First-principles data

Compound	Space group	Method	Result
SnSSe	R3m	optB88-vdW	unit cell volume (hexagonal axes) 219.6 Å³; number of atoms in the cell 9
Ba2PdNbO6	Fm-3m	r²SCAN	cell volume 549.2 Å³; number of atoms in the cell 40
GaRu2Cr	Fm-3m, #225	LDA	cell volume 202.4 Å³; number of formula units Z 4
InGeSb	P3m1, #156	PBEsol+D3(BJ)	unit cell volume (3 atoms) 71.40 Å³; volume per atom 23.80 Å³
MnCrHf	Imma, #74	r²SCAN	volume of the unit cell (12 atoms) 190.2 Å³; volume per atom 15.85 Å³
AlIrTcTa	P4_2/mmc, #131	MS1	cell volume V 117.6 Å³; number of atoms in the cell 8; volume per atom 14.71 Å³
Al2InSb3	P3m1, #156	GGA-PBE	unit cell volume 193.2 Å³; number of atoms in the cell 6
VSnMn2O6	P1, #1	r2SCAN+U	unit cell volume 113.6 Å³; number of formula units Z 1; volume per atom 11.36 Å³
WNbO4	Cmmm, #65	r2SCAN+U	cell volume V (Z = 2) 143.5 Å³
Ag5Zn2Ga4	C2/m	GGA-PBEsol	conventional cell volume (Z = 2) 361.1 Å³
HgCs2Se2	I4/mmm, #139	HSEsol	unit cell volume 463.3 Å³; number of atoms in the cell 10
SnPtS4	P2/m	rev-vdW-DF2	conventional cell volume (6 atoms) 125.3 Å³
CsCdInTe3	C2/c	AM05	volume of the conventional unit cell 3928 Å³; number of formula units Z 16
AuYBaSi3	Fmmm, #69	r²SCAN	volume of the conventional unit cell (48 atoms) 1100 Å³
RePd5	Cmmm	HSE	conventional cell volume (Z = 2) 175.8 Å³
NaCa3MgFeSi4O14	P1	r2SCAN+U	unit cell volume (24 atoms) 307.7 Å³
CuPN2	I-42d, #122	GGA-PBE	cell volume V 156.6 Å³; number of atoms in the cell 16; volume per atom 9.790 Å³
Pt5Ta	C2/m, #12	r2SCAN+rVV10	cell volume V (12 atoms) 184.2 Å³; volume per atom 15.35 Å³
Zr2SiSb3	P4/nmm, #129	r2SCAN+rVV10	unit-cell volume 268.0 Å³; number of atoms in the cell 12
AuMo2C	R-3m, #166	HSE	unit cell volume (hexagonal axes) 165.1 Å³; number of formula units Z 3; volume per atom 13.75 Å³
beta1-AlCu3	Fm-3m, #225	PET-OMat-S (machine-learned potential)	volume of the unit cell 198.2 Å³; number of formula units Z 4; volume per atom 12.39 Å³
ordered Hf0.25Ti0.75O2	C2/m, #12	SevenNet-l3i5+D3(BJ) (machine-learned potential)	cell volume (24 atoms) 264.1 Å³
CdGa2SiP4	I-42m	r²SCAN	cell volume V (Z = 2) 332.0 Å³
D03-ordered triiron aluminide	-	MACE-MPA-0 (machine-learned potential)	unit cell volume 193.0 Å³; number of atoms in the cell 16